Calculated properties

At the PBEsol+D3(BJ) level, Bi2CaMg2 (space group P-3m1, No. 164) shows a unit cell volume of 142.0 Å³ and a number of atoms in the cell of 5.
At the LAK level, Al6N5P (space group P31m, No. 157) shows a unit cell volume (12 atoms) of 141.3 Å³.
At the r2SCAN+D4 level, MoO12Te3Y2 (space group Pnma, No. 62) shows a unit cell volume of 1008 Å³ and a number of atoms in the cell of 72.
According to DFT (LDA), B2CZr (space group R-3m, No. 166) has a unit cell volume (hexagonal axes) of 347.2 Å³ and a number of formula units Z of 9.
At the DFT-r2SCAN level, delafossite ScAgO2 (space group R-3m) shows a unit cell volume (hexagonal axes) of 166.4 Å³, a number of formula units Z of 3 and a volume per atom of 13.87 Å³.
According to DFT-PBEsol, BaS3Ti (space group P3m1, No. 156) has a unit cell volume (Z = 1) of 113.6 Å³.
According to SevenNet-l3i5+D3(BJ) (machine-learned potential), C4H12Br2CuN20 (space group P4nc, No. 104) has a unit cell volume (78 atoms) of 835.1 Å³.
At the r2SCAN+rVV10 level, Bi2Hf2Si3 (space group P21/m, No. 11) shows a unit cell volume (Z = 2) of 312.5 Å³.
According to DFT-r2SCAN, GaGePt2 (space group Pmmn, No. 59) has a unit cell volume of 136.0 Å³, a number of atoms in the cell of 8 and a volume per atom of 17.00 Å³.
At the DFT-r2SCAN level, Bi2O5Zn (space group Pbca, No. 61) shows a unit cell volume (Z = 8) of 892.2 Å³ and a volume per atom of 13.94 Å³.
At the HISS level, MnP-type PdSi shows a unit cell volume (8 atoms) of 115.7 Å³ and a volume per atom of 14.47 Å³.
According to optB86b-vdW, CoCu (space group P-6m2) has a unit cell volume of 22.36 Å³ and a number of atoms in the cell of 2.
At the DFT-r2SCAN level, Pt2Si (space group P-62m, No. 189) shows a unit cell volume (9 atoms) of 131.1 Å³.
According to PET-OMAD-S (machine-learned potential), CdMgS6Zn4 (space group P3m1, No. 156) has a unit cell volume (12 atoms) of 247.7 Å³ and a volume per atom of 20.64 Å³.
According to DFT-r2SCAN, CuScSnSe3 (space group C2/m) has a unit cell volume of 539.5 Å³ and a number of formula units Z of 4.
At the non-SCC DFTB (tight binding) level, SiC (space group P63/mmc) shows a unit cell volume (Z = 2) of 46.02 Å³.
According to SCAN+rVV10, Al3As3GaSb (space group R3m, No. 160) has a unit cell volume (hexagonal axes) of 578.2 Å³ and a number of formula units Z of 3.
At the PET-MAD-S 1.6 (machine-learned potential) level, Ca2CdSi2Zn (space group C2/m, No. 12) shows a unit cell volume of 538.5 Å³ and a number of formula units Z of 4.
According to MACE-MPA-0 (machine-learned potential), MoN3TiZr (space group I4mm, No. 107) has a unit cell volume (Z = 2) of 131.0 Å³.
According to DFT-r2SCAN, Ag2CuF6 (space group P21/c, No. 14) has a unit cell volume (Z = 2) of 243.2 Å³.
According to DFT-r2SCAN, A15 SbTi3 has a unit cell volume (Z = 2) of 142.8 Å³ and a volume per atom of 17.85 Å³.
According to DFT-PBE, NbO6Sr2Ti (space group I4/m, No. 87) has a unit cell volume (Z = 2) of 258.6 Å³ and a volume per atom of 12.93 Å³.
At the mBEEF level, InTe2Ti (space group P4/mmm, No. 123) shows a unit cell volume of 109.5 Å³ and a number of formula units Z of 1.
According to DFT-PBE, MgO4Ti2 (space group P-4m2, No. 115) has a unit cell volume of 309.1 Å³, a number of formula units Z of 4 and a volume per atom of 11.04 Å³.
At the MACE-MPA-0 (machine-learned potential) level, O8SiSnSr4 (space group F222, No. 22) shows a unit cell volume of 952.3 Å³, a number of formula units Z of 4 and a volume per atom of 17.01 Å³.
At the DFT-PBEsol level, Pt6TaV (space group Cmmm, No. 65) shows a unit cell volume of 238.8 Å³ and a number of formula units Z of 2.
According to DFT (LDA), Cd2MgS3 (space group P3m1, No. 156) has a unit cell volume (12 atoms) of 278.9 Å³.
At the r2SCAN+SOC level, CuTaTi (space group P4/nmm, No. 129) shows a unit cell volume of 92.75 Å³, a number of atoms in the cell of 6 and a volume per atom of 15.46 Å³.
According to DFT-PBEsol, IrPtSn4 (space group P4/mmm, No. 123) has a unit cell volume (Z = 1) of 130.4 Å³.
According to PBE+D3(BJ), Cl4CuY (space group P2/m, No. 10) has a unit cell volume (Z = 1) of 144.1 Å³ and a volume per atom of 24.02 Å³.
According to DFT-r2SCAN, Ba2Fe2O5 (space group Pmma, No. 51) has a unit cell volume (Z = 2) of 263.2 Å³ and a volume per atom of 14.62 Å³.
At the WC level, RhYZn4 (space group F-43m, No. 216) shows a unit cell volume of 365.0 Å³ and a number of formula units Z of 4.